## SbInPAs [R3m]
rev-vdW-DF2 results
unit cell volume (hexagonal axes, 12 atoms): 363.9 Å³
volume per atom: 30.32 Å³

## La3Cu3Sb4 [I-43d]
r2SCAN+rVV10 results
unit cell volume: 955.2 Å³
number of atoms in the cell: 40

## cubic Y2Sc6O (yttrium scandium oxide) [Fm-3m, cubic]
DFT (PBEsol) results
volume of the conventional unit cell (Z = 4): 805.5 Å³
volume per atom: 22.37 Å³

## Ti2Co3NiAl10 [Amm2]
HSE12s results
unit cell volume: 429.0 Å³
number of formula units Z: 2

## tetragonal La2Sc2In2O (lanthanum scandium indium oxide) [I4/mmm, tetragonal]
SG4 results
conventional cell volume (Z = 2): 335.0 Å³

## InCoGaF6 [C2]
HISS results
unit cell volume: 295.1 Å³
number of atoms in the cell: 18

## Na2Ni3O5 [P-1]
r2SCAN+U results
unit cell volume (20 atoms): 191.6 Å³

## tetragonal Tl2HgSnTe4 (thallium mercury tin telluride) [I-42m, tetragonal]
r2SCAN+rVV10 results
unit-cell volume (16 atoms): 520.8 Å³

## tetragonal CuAlTe2 (copper aluminum telluride) [I-42d, tetragonal]
PET-OMAD-S (machine-learned potential) results
volume of the conventional unit cell: 431.6 Å³
number of formula units Z: 4

## tetragonal Sc3IF8 [P4/mmm, tetragonal]
DFT (r2SCAN) results
unit-cell volume: 224.5 Å³
number of formula units Z: 1
volume per atom: 18.71 Å³

## tetragonal K2ReI6 (potassium rhenium iodide) [P4/mnc, tetragonal]
r2SCAN+rVV10 results
unit cell volume: 688.1 Å³
number of formula units Z: 2

## monoclinic intermetallic AuIn [Cm, monoclinic]
PET-OMAD-S (machine-learned potential) results
unit cell volume (Z = 6): 246.6 Å³